First-principles data

Q: What does DFT-HSE06 give for lithium palladium mercury phosphide (LiPd$_4$HgP) in P4/mmm?
A: The calculated band gap is 0.00 eV.